DFT results

When YbBO3 (space group R-3c) is calculated with r²SCAN (remark: the magnetic order is undecided), the largest atomic moment is 0.93 μB, the magnetisation is 0.20 T and the lead of parallel spins over the best other order is 0.0 meV per magnetic atom.
We ran GGA-PBEsol on ordered Zr0.5Ti0.5GeO4 (space group Immm) (external pressure of 5 GPa) (remark: without LO-TO splitting) and found that its top optical phonon is 833 cm⁻¹.
We ran r²SCAN on In4Sn3 (space group P2_1/m) and found that its mean Bader charge (In) is 0.07 e and its mean Bader charge (Sn) is -0.10 e.
We ran r²SCAN+rVV10 shifted to the HSE06 gap on GdICl2 (space group C2/m) and found that its refractive index at 589 nm (at 35° from c) is 1.80, its refractive index at 589 nm (at 47° from a) is 1.88 and its refractive index at 589 nm (along b) is 1.90.